Calculated properties

Mn3FeP4O16 [Pm] was studied in r²SCAN+U and HSE06, where its high-frequency dielectric constant ε_∞ equals 3.56, its phonon contribution to the static permittivity equals 5.66, its n equals 1.89, its Δn equals 0.131, its sub-gap reflectivity R equals 0.094 and its electronic dipole polarizability equals 30.3 Å³ per formula unit.
Within r2SCAN meta-GGA, gamma-eucryptite (AlLiSiO4) (at 600 kelvin) is found to have a 100 × F_cubic/F_harmonic at classical thermal displacements of 20, a percentage contribution of four-phonon processes to the scattering of heat-carrying phonons of 16 and a tunnelling contribution as a percentage of thermal conductivity of 25.
SnAg2La2 [Immm] was studied in r2SCAN meta-GGA, where its spectral reflectance R(λ) at 450 nm equals 50 %, its spectral reflectance R(λ) at 550 nm equals 50 %, its spectral reflectance R(λ) at 633 nm equals 52 % and its spectral reflectance R(λ) at 650 nm equals 53 %.
Within DD-RSH-CAM, interstitial H in CaAg2O4 [I41/a] (remark: further charges may be stable) is found to have a (0/+1) level relative to the valence band maximum of 1.99 eV and a (0/+1) level's depth below the conduction band minimum of 0.98 eV.